First-principles data

Task: estimate the r2SCAN+rVV10 result for WO3 glass (remark: a learned potential made the glass; the cells have voids).
Answer: harmonic vibrational heat capacity per unit mass at 100 K 0.144 J g⁻¹ K⁻¹, harmonic vibrational heat capacity per unit mass at 150 K 0.203 J g⁻¹ K⁻¹, harmonic vibrational heat capacity per unit mass at 200 K 0.248 J g⁻¹ K⁻¹, harmonic vibrational heat capacity per unit mass at 250 K 0.282 J g⁻¹ K⁻¹, harmonic vibrational heat capacity per unit mass at room temperature 0.309 J g⁻¹ K⁻¹ and harmonic vibrational heat capacity per unit mass at 400 K 0.347 J g⁻¹ K⁻¹

Task: estimate the r2SCAN+rVV10 result for amorphous Ge32Te35S33 (remark: a learned potential made the glass).
Answer: harmonic vibrational heat capacity per unit mass at 100 K 0.206 J g⁻¹ K⁻¹, harmonic vibrational heat capacity per unit mass at 150 K 0.249 J g⁻¹ K⁻¹, harmonic vibrational heat capacity per unit mass at 200 K 0.273 J g⁻¹ K⁻¹, harmonic vibrational heat capacity per unit mass at 250 K 0.287 J g⁻¹ K⁻¹, harmonic vibrational heat capacity per unit mass at room temperature 0.295 J g⁻¹ K⁻¹ and harmonic vibrational heat capacity per unit mass at 400 K 0.305 J g⁻¹ K⁻¹